Q: What does PET-MAD, harmonic, on a structure that the potential relaxed and DFT didn't give for Sr4O3 (strontium oxide) (P4/nmm)?
A: The upper edge divided by lower edge of the lowest-frequency gap in the phonon spectrum computed with a machine-learning force field (1 without a gap) is 1, the ZPE (MLIP) is 36.7 meV/atom and the vibrational entropy at 298 K by a learned potential is 219.1 J/(mol K).